TaCoCuGa [F-43m, no. 216]
functional: r2SCAN
ΔE_hull: 143 meV per atom
cohesive energy (E_coh): 4.99 eV/atom
mass per unit volume: 11.74 g/cm³
heat of formation with spin-orbit effects included: -0.136 eV/atom

Mg2Cr2O7 [P-1, no. 2]
functional: r²SCAN+U
ratio of bulk to shear moduli (K/G): 1.82
speed of longitudinal sound waves: 6.87 km/s
transverse sound velocity: 3.86 km/s
average elastic wave velocity vm: 4.30 km/s
Debye temperature: 561 K
lower limit of lattice thermal conductivity: 1.6 W m-1 K-1

InGeS3 [P-31m, no. 162]
functional: r²SCAN+rVV10
hole eff. mass (ab plane): 2.5 m_0
mh* along c: 0.61 m_0

Hf3Pt12Zn [P4/mmm, no. 123]
functional: r2SCAN
D(EF) with spin-orbit interaction: 0.45 per eV per atom
binding energy per atom relative to free atoms (SOC included): 6.03 eV/atom

NbRh2Pt [P4/mmm, no. 123]
functional: r2SCAN
D(EF) with spin-orbit interaction: 0.73 per eV per atom
binding energy per atom relative to free atoms (SOC included): 6.15 eV/atom

CuInSeS [I212121, no. 24]
functional: a fit to the RPA's screening (on r²SCAN's bands)
inverse screening length: 1.21 Å⁻¹

Nb2CoPt5 [Amm2]
functional: r2SCAN
second-order elastic constant C44: 111 GPa
second-order elastic constant C55: 80.3 GPa
second-order elastic constant C66: 87.5 GPa

C8H6AgN3O2 [P21/c, no. 14]
functional: r²SCAN+rVV10
second-order elastic constant C44: 13.3 GPa
second-order elastic constant C55: 12.0 GPa
second-order elastic constant C66: 3.5 GPa
second-order elastic constant C15: -2.5 GPa
second-order elastic constant C25: -3.6 GPa
second-order elastic constant C35: -9.0 GPa

Rb3NaAu2Bi2 [Pm]
functional: r²SCAN+rVV10 shifted to the HSE06 gap
computed onset–gap separation (E_onset − E_gap): 0.40 eV
direct absorption onset at α = 10 μm⁻¹: 1.88 eV
α at 589 nm (direct transitions only): 30 per μm
ideal solar cell efficiency for a 0.5 μm thick absorber with direct absorption only: 23.3 %

BaCa2Br6 [P-31m, no. 162]
functional: PBEsol
softest optical mode frequency at q = 0 (negative if unstable): 19.59 cm-1
orientationally averaged electronic relative permittivity εr,∞: 3.162
static refractive index n(0) averaged over directions: 1.778
extraordinary minus ordinary refractive index: -0.020

TlCdFe2Cl8 [P1, no. 1]
functional: r²SCAN+U+rVV10
total magnetic moment per atom: 0.08 μB/atom

TlTaSe3 [Pnma, no. 62], (001) surface, 14.7 Å film
functional: AM05
surface electron affinity (EA): 4.66 eV